DFT results

crystal & symmetry & method & total magnetic moment per atom [Bohr magnetons per atom] \\
\hline
Eu3In3Bi4 & I-43d & PBE+U & 2.2 \\
F$_{6}$GePb & P-1 & DFT-r2SCAN & 0.0 \\
As$_{2}$Lu$_{3}$Te & P-3m1 & r2SCAN+rVV10 & 0.0 \\
CaNaSb & Pnma & DFT-PBE & 0.0 \\
Ir$_{2}$KP$_{2}$ & I4/mmm & DFT-PBE & 0.0 \\
LiV2O5 & Pm & DFT-r2SCAN & 0.0 \\
K2Y2ZnO5 & P3m1 & DFT-HSE06 & 0.0 \\
Li$_{6}$MgNa$_{6}$ & P6/mmm & DFT-r2SCAN & 0.0 \\